Computed values

r2SCAN+rVV10 predicts that PdCoO2(01-15) on a Bi12SiO20(100) substrate has a shortest distance across of 1.93 Å and an interface dipole of 0.85 eV.
DFT-r2SCAN predicts that rhombohedral PtPdMg6 (#166) has a width of hyperbolic range of 0.00 eV and a mean interband ε2 from 800 to 2500 nm of 19.
DFT-r2SCAN predicts that rhombohedral In4ScY2La (#166) has a mean Bader basin volume (La) of 25.0 Å³, a mean Bader basin volume (Y) of 18.6 Å³, a mean Bader basin volume (Sc) of 15.0 Å³ and a mean Bader basin volume (In) of 34.1 Å³.
r2SCAN+rVV10 predicts that CoPt(001) on a WO3(001) substrate has a shortest distance across of 2.03 Å and an interface dipole of -1.42 eV.
SevenNet-l3i5 (machine-learned potential) gives Au3AgSn3 (Cm) a volume of 23.0 Å³ per atom.
r2SCAN with HSE06 band edges gives beryllium-site aluminum (Al_Be) in tetragonal Be2GeSiP4 (#82) (growth environment most conducive to this defect, lattice site 2c (0, 0.5, 0.25)) a formation energy with Fermi level in mid gap of 0.13 eV.
r2SCAN with hybrid band edges gives amorphous Si0.6Zn0.4O1.6 on monolayer WSe2 (remark: a learned potential made the glass; this method failed its lab check) a hole barrier of 4.145 eV.
WC predicts that the (100) tetragonal AgLuTe2 surface (#113) (film 10.3 angstroms in thickness) (remark: doubtful: it includes the strain energy of another functional's geometry) has a surface energy of 0.56 J/m².
optB86b-vdW gives orthorhombic In2La2BaSe7 (#55) an energy of formation of -1.49 eV per atom.
DFT-r2SCAN predicts that Ba2Pt3CuSi4 (P-4m2) has an interband ε2 (3 eV) of 6.1 and an interband ε2 (5 eV) of 6.8.
r2SCAN+rVV10 predicts that Nb3Pt(110) on an InSb(110) substrate (remark: this method failed a lab check: work of separation) has a work of separation of 2.68 J/m².
DFT-r2SCAN gives monoclinic Sc8C2N3 (#12) a plasma frequency of 2.20 eV, a rms Fermi velocity of 2.97 ×10⁵ m/s, a resistivity times mean free path of 30.8 ×10⁻¹⁶ Ω m², a lowest plasma frequency of 1.56 eV, a highest plasma frequency of 2.53 eV and a resistivity times mean free path along best axis of 23.7 ×10⁻¹⁶ Ω m².
r2SCAN+rVV10 predicts that In3Te (R-3m) has a mean Bader basin volume (In) of 26.7 Å³ and a mean Bader basin volume (Te) of 35.1 Å³.
r2SCAN+rVV10 shifted to the HSE06 gap gives La2S3 (C2/m) a refractive index at long wavelengths of 2.28, an electronic permittivity of 5.19, a refractive index at 589 nm of 2.42, a birefringence at long wavelengths of 0.059, a birefringence at 589 nm of 0.063 and a Abbe number of 11. Experiment gives La2S3 (phase not stated) a refractive index of 2.85 (at 589 nm). Experiment gives La2S3 (γ, Th3P4-defect structure, I-43d) an electronic permittivity of 7.
DFT-r2SCAN gives orthorhombic GaZn2PdBa (#44) a resistivity times mean free path along worst axis of 23.1 ×10⁻¹⁶ Ω m².
DFT-HSE06 gives Mn2VO5 (C2/c) a free path beyond which half of the heat is carried at 300 K by the Boltzmann equation in HSE06 of 3.5 nm and a share of the heat-carrying phonons' scattering that is by four-phonon collisions at 300 K by the Boltzmann equation in HSE06 of 18.8 %.
DFT-PBEsol gives orthorhombic Zr4CN3 (#38) a density of states within about 0.2 eV of the Fermi level of 0.645 states/eV per atom, a shear modulus (Hill average) of 100.8 GPa, a Young's modulus (Hill average) of 263.6 GPa, a Poisson's ratio (Hill average) of 0.307, a longitudinal speed of sound in a polycrystal of 7.172 km/s and a transverse speed of sound in a polycrystal of 3.783 km/s.
Boltzmann equation in PET-MAD, on a structure that the potential relaxed and DFT didn't predicts that LaFe3IrSb12 (R-3) (temperature: 300) has a share of the lattice thermal conductivity that is tunnelling between modes at 300 K by the Boltzmann equation in a learned potential of 11.94 %, a share of the heat-carrying phonons' scattering that is by four-phonon collisions at 300 K by the Boltzmann equation in a learned potential of 14.2 %, a free path beyond which half of the heat is carried at 300 K by the Boltzmann equation in a learned potential of 10.4 nm, a lattice thermal conductivity along a at 300 K by the Boltzmann equation in a learned potential of 1.51 W/(m K), a lattice thermal conductivity along b at 300 K by the Boltzmann equation in a learned potential of 1.51 W/(m K) and a lattice thermal conductivity along c at 300 K by the Boltzmann equation in a learned potential of 1.76 W/(m K).
r2SCAN+rVV10 shifted to the HSE06 gap gives FeMoTe2 (P3m1) a theoretical onset above band gap of 0.55 eV, an onset of direct absorption at 10 per μm of 1.11 eV, a direct absorption at 589 nm of 34 per μm and an efficiency of an ideal solar cell 0.5 μm thick by direct absorption of 0.3 %.
DFT-HSE06 predicts that trigonal Zn2CaBaSi2 (#164) has a lowest optical phonon at the zone centre (negative if imaginary) of 84.30 cm⁻¹.
DFT-r2SCAN gives cubic Al3Cr2 (#213) (remark: With all its spins parallel, the crystal lies 270 meV per spin above this order in r2SCAN, which is far less than in the model. So its spins don't follow the model, and none of these values can be relied on) a Neel temperature of 1420 K, a mean field temperature of 2770 K, a Curie Weiss temperature of -2360 K, a magnon bandwidth of 595 meV and a fastest magnon speed of 110 km/s.
DFT-HSE06 gives rhombohedral Ni4CaO8 (#166) (+1.5% biaxial strain parallel to (0001), zero out-of-plane strain) a theoretical band gap of 1.55 eV.
DFT-r2SCAN gives orthorhombic Cu2AgPS4 (#31) an electronic permittivity of 7.83, an ionic permittivity of 1.75, a refractive index of 2.80, a birefringence of 0.076, a reflectance below the gap of 0.224 and an electronic polarisability of 24.5 Å³ per formula unit.
DFT-r2SCAN predicts that cubic IrInBa2O6 (#225) has a density of 8.09 g/cm³.